LiCoPO4 (space group Cc, #9), element: Li by r²SCAN+U → calculated energy gap Eg of the framework with all Li atoms removed 1.47 eV